Calculated properties

Q: What does PBEsol give for AgZnSb (F-43m)?
A: The minimum optical phonon frequency ω_min at the Γ point (imaginary modes negative) is 92.89 cm⁻¹.